Within r²SCAN+U+rVV10, MnCl₂ (manganese(II) chloride) (I-42d, No. 122) is found to have a largest altermagnetic splitting of 0.10 eV and a lead of the best altermagnetic order over the best other of 11.3 meV per magnetic atom.
Within r²SCAN+U, CoF₃ (cobalt trifluoride) (I4₁/a, No. 88) is found to have a largest altermagnetic splitting of 0.27 eV, a mean altermagnetic splitting of 0.057 eV and a lead of the best altermagnetic order over the best other of 7.4 meV per magnetic atom.
Within r²SCAN+U, orthorhombic perovskite NdVO₃ is found to have a largest altermagnetic splitting of 0.05 eV, a mean altermagnetic splitting of 0.012 eV and a lead of the best altermagnetic order over the best other of 6.7 meV per magnetic atom.
CuNiTe₂O₈ (P2₁/c, No. 14) was studied in DFT-r2SCAN, where its largest altermagnetic splitting equals 0.23 eV, its mean altermagnetic splitting equals 0.037 eV and its lead of the best altermagnetic order over the best other equals 1.4 meV per magnetic atom.